| crystal | space group | theory | 0 K compliance matrix element S$_{11}$ [1/TPa] | 0 K compliance matrix element S$_{22}$ [1/TPa] | 0 K compliance matrix element S$_{33}$ [1/TPa] | 0 K compliance matrix element S$_{12}$ [1/TPa] | 0 K compliance matrix element S$_{13}$ [1/TPa] | 0 K compliance matrix element S$_{23}$ [1/TPa] |
|---|---|---|---|---|---|---|---|---|
| ZrFeP | No. 62 | r²SCAN | 4.36 | 5.14 | 5.20 | -1.86 | -0.57 | -1.67 |
| Ca2Ga2O5 | Ima2 | r²SCAN | 7.56 | 5.75 | 5.11 | -3.11 | -2.03 | -0.50 |